GGA-PBEsol run on tetragonal Sr2Pd4ZnGe3 (P-4m2, tetragonal) finished: unit cell volume = 192.4 Å³, number of atoms in the cell = 10, volume per atom = 19.24 Å³
r²SCAN run on rhombohedral Hf8N9 (R-3m, rhombohedral) finished: unit cell volume (hexagonal axes) = 608.9 Å³, number of formula units Z = 3